DFT results

cubic titanium tin oxide Ti<sub>6</sub>Sn<sub>2</sub>O (space group #225) by r2SCAN+rVV10 -> volume of the conventional unit cell (36 atoms) 571.8 Å³
tetragonal platinum sulfide PtS (space group #131) by r2SCAN meta-GGA -> volume of the conventional unit cell 74.71 Å³, number of atoms in the cell 4
trigonal Cd<sub>3</sub>Se<sub>2</sub>Te (space group #156) by optPBE-vdW -> volume of the conventional unit cell 193.4 Å³, number of atoms in the cell 6
hexagonal zirconium molybdenum sulfide ZrMoS<sub>4</sub> (space group #187) by PBE+D3(BJ) -> volume of the conventional unit cell (6 atoms) 115.8 Å³
trigonal zirconium tin oxide ZrSn<sub>2</sub>O<sub>6</sub> (space group #162) by r2SCAN meta-GGA -> volume of the conventional unit cell (Z = 1) 110.0 Å³
monoclinic lead hafnium zirconium oxide Pb<sub>2</sub>Hf<sub>2</sub>ZrO<sub>8</sub> (space group #12) by DFT (PBEsol) -> volume of the conventional unit cell (Z = 2) 402.4 Å³
wurtzite AlN (space group #186) by PET-MAD-S 1.6 (machine-learned potential) -> volume of the conventional unit cell (4 atoms) 41.63 Å³
cubic potassium lanthanum titanium oxide KLaTi<sub>2</sub>O<sub>6</sub> (space group #225) by PBE+U -> volume of the conventional unit cell 488.6 Å³, number of formula units Z 4, volume per atom 12.22 Å³